First-principles data

formula  space group  functional  energy of formation [eV per atom]
IrSF  P3m1, trigonal  rev-vdW-DF2  -0.88